{"formula": "magnesium orthogermanate (Mg2GeO4)", "sg": "Imma, #74", "case": "Mg-on-Ge antisite defect", "xc": "r2SCAN with HSE06 band edges", "transition level above valence band (-1/-2) [eV]": 2.57, "transition level below conduction band (-1/-2) [eV]": 2.36}
{"formula": "Ba3As14", "sg": "P2_1/c, #14", "case": "Te incorporated on the As sublattice, site 4e at 0.39 0.56 0.82", "xc": "DFT-HSE06", "transition level above valence band (+1/0) [eV]": 1.25, "transition level below conduction band (+1/0) [eV]": 0.51, "transition level above valence band (0/-1) [eV]": 1.42, "transition level below conduction band (0/-1) [eV]": 0.33}
{"formula": "magnesium oxide (MgO)", "sg": "Fm-3m, #225", "case": "B incorporated on the Mg sublattice", "xc": "DFT-HSE06", "transition level above valence band (+1/0) [eV]": 5.66, "transition level below conduction band (+1/0) [eV]": 0.89, "transition level above valence band (0/-1) [eV]": 6.26, "transition level below conduction band (0/-1) [eV]": 0.28}
{"formula": "cesium lithium sulfate (CsLiSO4)", "sg": "Pnma, #62", "case": "vacant Cs site", "xc": "r2SCAN with HSE06 band edges", "remark": "further charges may be stable; The perfect crystal gains by a distortion that a defect or a carrier set off in another calculation, so it is probably unstable at 0 K, and these numbers are for the undistorted form", "transition level above valence band (0/-1) [eV]": 1.71, "transition level below conduction band (0/-1) [eV]": 5.42}
{"formula": "CuAuGa2O4", "sg": "P-6m2, #187", "case": "Ba incorporated on the Au sublattice", "xc": "DD-RSH-CAM", "remark": "further charges may be stable", "transition level above valence band (+1/0) [eV]": 1.83, "transition level below conduction band (+1/0) [eV]": 0.05}
{"formula": "palmierite-type barium orthovanadate", "case": "C incorporated on the O sublattice, site 6c at 0 0 0.33", "xc": "DFT-HSE06", "transition level above valence band (-1/-2) [eV]": 3.90, "transition level below conduction band (-1/-2) [eV]": 1.49}
{"formula": "La3ONS2", "sg": "C2/m", "case": "O vacancy", "xc": "DFT-HSE06", "remark": "further charges may be stable", "transition level above valence band (+2/+1) [eV]": 2.01, "transition level below conduction band (+2/+1) [eV]": 0.92}
{"formula": "YAG (YAG)", "case": "Ta incorporated on the Al sublattice, site 16a at 0 0 0", "xc": "DFT-HSE06", "transition level above valence band (+2/+1) [eV]": 4.56, "transition level below conduction band (+2/+1) [eV]": 1.75, "transition level above valence band (+1/0) [eV]": 5.55, "transition level below conduction band (+1/0) [eV]": 0.76, "transition level above valence band (0/-1) [eV]": 5.82, "transition level below conduction band (0/-1) [eV]": 0.48}
{"formula": "orthorhombic bismuth tantalate", "case": "vacant Ta site", "xc": "r2SCAN with HSE06 band edges", "transition level above valence band (-3/-5) [eV]": 2.37, "transition level below conduction band (-3/-5) [eV]": 2.08}
{"formula": "Si2ON2", "sg": "Cmc21", "case": "Ru on Si's site", "xc": "r2SCAN with HSE06 band edges", "transition level above valence band (-1/-2) [eV]": 5.09, "transition level below conduction band (-1/-2) [eV]": 1.52, "transition level above valence band (-2/-3) [eV]": 5.17, "transition level below conduction band (-2/-3) [eV]": 1.44, "transition level above valence band (-3/-4) [eV]": 6.36, "transition level below conduction band (-3/-4) [eV]": 0.25}
{"formula": "a-In0.4O0.6", "case": "Se incorporated on the O site, mean over sites", "xc": "DFT-r2SCAN", "remark": "the same calculation in HSE06 failed its lab check; a learned potential made the glass", "transition level above valence band (+2/+1) [eV]": 1.44, "transition level above valence band (+1/0) [eV]": 0.63, "transition level above valence band (+2/0) [eV]": 1.03}
{"formula": "alpha-quartz silica", "sg": "P3_221, #154", "case": "Mg incorporated on the Si sublattice complexed with Na at an interstitial site", "xc": "DFT-r2SCAN", "transition level above valence band (0/-1) [eV]": 1.49}